Computed values

Compound & Space group & Method & Result \\
\hline
CuBeAsO4 & I-4 & r2SCAN & electric field gradient (EFG) Vzz at oxygen nuclei 12.9 ×10²¹ V/m²; O-site field-gradient asymmetry parameter 0.41; modulus of the oxygen nuclear quadrupole coupling e²Qq/h 8.00 MHz; highest ν_NQR(O) 2.33 MHz \\
MgZr6Zn & P4/mmm, #123 & r2SCAN & electric field gradient (EFG) Vzz at magnesium nuclei -0.04 ×10²¹ V/m²; electric field gradient (EFG) Vzz at zinc nuclei -0.11 ×10²¹ V/m²; Zn-site field-gradient asymmetry parameter 0.00; modulus of the zinc nuclear quadrupole coupling e²Qq/h 0.313 MHz; highest ν_NQR(Zn) 0.094 MHz \\
KHgBrF2 & P21/m & r2SCAN+rVV10 & electric field gradient (EFG) Vzz at potassium nuclei 1.97 ×10²¹ V/m²; K-site field-gradient asymmetry parameter 0.57; modulus of the potassium nuclear quadrupole coupling e²Qq/h 2.87 MHz; highest ν_NQR(K) 1.51 MHz; electric field gradient (EFG) Vzz at bromine nuclei 38.4 ×10²¹ V/m²; Br-site field-gradient asymmetry parameter 0.00 \\
Cu6GaAl & Pmm2, #25 & r2SCAN & electric field gradient (EFG) Vzz at gallium nuclei -0.78 ×10²¹ V/m²; Ga-site field-gradient asymmetry parameter 0.50; modulus of the gallium nuclear quadrupole coupling e²Qq/h 3.20 MHz; highest ν_NQR(Ga) 1.67 MHz; electric field gradient (EFG) Vzz at aluminum nuclei -0.11 ×10²¹ V/m²; Al-site field-gradient asymmetry parameter 0.86 \\
CsCl3 & Pnma, #62 & r2SCAN+rVV10 & electric field gradient (EFG) Vzz at cesium nuclei 3.39 ×10²¹ V/m²; Cs-site field-gradient asymmetry parameter 0.49; modulus of the cesium nuclear quadrupole coupling e²Qq/h 0.281 MHz; highest ν_NQR(Cs) 0.059 MHz \\
Sc2Rh & I4/mcm & r2SCAN & electric field gradient (EFG) Vzz at scandium nuclei -4.22 ×10²¹ V/m²; Sc-site field-gradient asymmetry parameter 0.93; modulus of the scandium nuclear quadrupole coupling e²Qq/h 22.5 MHz; highest ν_NQR(Sc) 4.36 MHz; electric field gradient (EFG) Vzz at rhodium nuclei -13.5 ×10²¹ V/m²; Rh-site field-gradient asymmetry parameter 0.00 \\
ZrTaGa & P4/nmm, #129 & r2SCAN & electric field gradient (EFG) Vzz at zirconium nuclei -5.20 ×10²¹ V/m²; Zr-site field-gradient asymmetry parameter 0.00; modulus of the zirconium nuclear quadrupole coupling e²Qq/h 22.1 MHz; highest ν_NQR(Zr) 6.64 MHz; electric field gradient (EFG) Vzz at tantalum nuclei -8.84 ×10²¹ V/m²; Ta-site field-gradient asymmetry parameter 0.00 \\
MgTaF6 & P-1, #2 & r2SCAN & electric field gradient (EFG) Vzz at magnesium nuclei -0.128 ×10²¹ V/m²; Mg-site field-gradient asymmetry parameter 0.97; modulus of the magnesium nuclear quadrupole coupling e²Qq/h 0.617 MHz; highest ν_NQR(Mg) 0.164 MHz; electric field gradient (EFG) Vzz at tantalum nuclei -13.9 ×10²¹ V/m²; Ta-site field-gradient asymmetry parameter 0.22 \\
HfNb2Te2 & I4/mmm, #139 & r2SCAN+rVV10 & electric field gradient (EFG) Vzz at hafnium nuclei 22.1 ×10²¹ V/m²; Hf-site field-gradient asymmetry parameter 0.00; modulus of the hafnium nuclear quadrupole coupling e²Qq/h 1801 MHz; highest ν_NQR(Hf) 386 MHz; electric field gradient (EFG) Vzz at niobium nuclei 1.08 ×10²¹ V/m²; Nb-site field-gradient asymmetry parameter 0.00 \\
TiWZn & P4/nmm & r2SCAN & electric field gradient (EFG) Vzz at titanium nuclei -0.14 ×10²¹ V/m²; Ti-site field-gradient asymmetry parameter 0.00; modulus of the titanium nuclear quadrupole coupling e²Qq/h 0.833 MHz; highest ν_NQR(Ti) 0.179 MHz; electric field gradient (EFG) Vzz at tungsten nuclei 8.88 ×10²¹ V/m²; W-site field-gradient asymmetry parameter 0.00 \\
ThMn12 & I-4m2 & r2SCAN & electric field gradient (EFG) Vzz at thorium nuclei 14.9 ×10²¹ V/m²; Th-site field-gradient asymmetry parameter 0.00; modulus of the thorium nuclear quadrupole coupling e²Qq/h 1118 MHz; highest ν_NQR(Th) 335 MHz \\
La2Rh4Ge3P & P-4m2, #115 & r2SCAN & electric field gradient (EFG) Vzz at lanthanum nuclei -1.62 ×10²¹ V/m²; La-site field-gradient asymmetry parameter 0.70; modulus of the lanthanum nuclear quadrupole coupling e²Qq/h 8.07 MHz; highest ν_NQR(La) 1.64 MHz; electric field gradient (EFG) Vzz at phosphorus nuclei -3.52 ×10²¹ V/m²; P-site field-gradient asymmetry parameter 0.00 \\
Rb2AuIBr6 & P21/c, #14 & r2SCAN+rVV10 & electric field gradient (EFG) Vzz at rubidium nuclei 1.05 ×10²¹ V/m²; Rb-site field-gradient asymmetry parameter 0.84; modulus of the rubidium nuclear quadrupole coupling e²Qq/h 3.38 MHz; highest ν_NQR(Rb) 1.88 MHz; electric field gradient (EFG) Vzz at iodine nuclei 166 ×10²¹ V/m²; I-site field-gradient asymmetry parameter 0.02 \\
CuZnGaF6 & P-31c, #163 & r2SCAN & electric field gradient (EFG) Vzz at fluorine nuclei -8.72 ×10²¹ V/m²; F-site field-gradient asymmetry parameter 0.64 \\
FrKAu2 & Amm2, #38 & r2SCAN & electric field gradient (EFG) Vzz at francium nuclei 5.89 ×10²¹ V/m²; Fr-site field-gradient asymmetry parameter 0.42; electric field gradient (EFG) Vzz at potassium nuclei -1.31 ×10²¹ V/m²; K-site field-gradient asymmetry parameter 0.63; modulus of the potassium nuclear quadrupole coupling e²Qq/h 1.90 MHz; highest ν_NQR(K) 1.01 MHz \\
Ba2Ru3B5 & C2, #5 & r2SCAN & electric field gradient (EFG) Vzz at barium nuclei -22.4 ×10²¹ V/m²; Ba-site field-gradient asymmetry parameter 0.22; modulus of the barium nuclear quadrupole coupling e²Qq/h 128 MHz; highest ν_NQR(Ba) 64.6 MHz \\